Computed values

With r2SCAN+rVV10, we obtain for TlAuTe [P63/mmc, no. 194] a total magnetic moment of 0.00 μB/formula unit. With PBEsol+SOC, we obtain for BaAl2V2O8 [P-3, no. 147] (remark: another spin order may be lower) a total magnetic moment of 2.00 μB per formula unit. Calculations on LaGeBO5 stillwellite [P31, no. 144] with r2SCAN+rVV10 yield a net moment of 0.00 μB per formula unit. With PBE+U, we obtain for Eu2Pd5Sn4 [Cmce] (remark: another spin order may be lower) a magnetic moment of 14.3 μB/formula unit. Calculations on Bi2ZnPdO6 [P21/c, no. 14] with DFT (PBEsol) yield a total spin moment of 0.00 μB per formula unit. With HSE06 hybrid DFT, we obtain for MnAlTaO6 [P42nm, no. 102] a net magnetic moment per formula unit of 0.00 μB. Calculations on CsRbScF5 [Pmmm] with r2SCAN meta-GGA yield a net magnetic moment of 0.00 μB per formula unit. With r2SCAN meta-GGA, we obtain for rock-salt ZrC a net magnetic moment of 0.00 μB/formula unit. With r2SCAN meta-GGA, we obtain for TaRe [Pm-3m, no. 221] a magnetic moment of 0.00 μB/formula unit. Calculations on Mg2Ir5SiB2 [P4/mbm, no. 127] with r2SCAN meta-GGA yield a net moment per formula unit of 0.00 μB. Calculations on BaLaGa [Pmmn, no. 59] with r2SCAN+rVV10 yield a magnetic moment of 0.2 μB per formula unit. Calculations on Mg6ZnMnO8 [P4/mmm, no. 123] with r2SCAN+U yield a net moment per formula unit of 0.00 μB. Calculations on Sr2Ga3Si4 [Ibam, no. 72] with r2SCAN meta-GGA yield a net magnetic moment of 0.00 μB per formula unit. With DFT (PBE), we obtain for MnFe3N [P4/mmm, no. 123] a magnetic moment of 8.25 μB/formula unit. With r2SCAN meta-GGA, we obtain for ZnIn5Al3SnN10 [P1] a net magnetic moment of 0.00 μB/formula unit. With r2SCAN meta-GGA, we obtain for Li2IrP [P63/mmc] a total spin moment of 0.00 μB per formula unit. With HSE06 hybrid DFT, we obtain for MgBeMn2Ga3AlMo3O16 [P3m1] a total spin moment per formula unit of 0.00 μB. Calculations on CeHI2 [R3m, no. 160] with r2SCAN+D3(BJ) (remark: another spin order may be lower) yield a total magnetic moment of 1.0 μB per formula unit. Calculations on orthorhombic NaClO4 [Cmcm, no. 63] with r2SCAN meta-GGA yield a total magnetic moment per formula unit of 0.00 μB. With r2SCAN+rVV10, we obtain for ilmenite-type SnMnO3 [R-3, no. 148] a magnetic moment of 0.00 μB per formula unit. With revPBE+D3, we obtain for BaCuB2O5 [C2, no. 5] (remark: in its own antiferromagnetic order) a total magnetic moment of 0.00 μB/formula unit. With r2SCAN meta-GGA, we obtain for CrMnP [P-62m, no. 189] a total magnetic moment per formula unit of 1.4 μB. With r2SCAN+rVV10, we obtain for CrPSe4 [C2/m, no. 12] a total spin moment of 0.00 μB per formula unit. With LAK, we obtain for V2TeSe6 [P-31m] (remark: another spin order may be lower) a net moment of 2.28 μB/formula unit.